Tc3GaAl2Si3 [Pmmn] by HSEsol -> cell volume (Z = 2) 235.4 Å³
CrCo2NiB4 [Pm] by PBEsol -> cell volume 62.30 Å³, number of atoms in the cell 8
(CO2)(SO2F2) [Cmm2] by r²SCAN+rVV10 -> cell volume (Z = 4) 439.7 Å³
MgRhCuSn [F-43m] by PBEsol -> cell volume 248.3 Å³, number of atoms in the cell 16
orthorhombic Ni3Au3InSn [Pmm2, No. 25] by LDA -> cell volume 129.0 Å³, number of formula units Z 1
orthorhombic tin monotelluride [Pnma, No. 62] by r2SCAN -> cell volume 264.4 Å³, number of formula units Z 4
orthorhombic Ba3MgO4 [Cmmm, No. 65] by rigid-ion Morse (force field) -> cell volume (Z = 2) 290.2 Å³
monoclinic R-31 [P21, No. 4] by rev-vdW-DF2 -> cell volume 133.6 Å³, number of atoms in the cell 10, volume per atom 13.36 Å³
tetragonal CaBeAs2 [P4/nmm, No. 129] by r²SCAN+rVV10 -> cell volume 150.5 Å³, number of atoms in the cell 8, volume per atom 18.81 Å³
tetragonal RuIrZn2 [P4/mmm, No. 123] by r2SCAN -> cell volume (Z = 1) 55.68 Å³
orthorhombic TaTiN2 [Imm2, No. 44] by PET-OMat-S (machine-learned potential) -> cell volume (Z = 2) 82.86 Å³, volume per atom 10.36 Å³
triclinic Au6ZnCu2 [P-1, No. 2] by PET-MAD-S 1.6 (machine-learned potential) -> cell volume (9 atoms) 143.5 Å³, volume per atom 15.95 Å³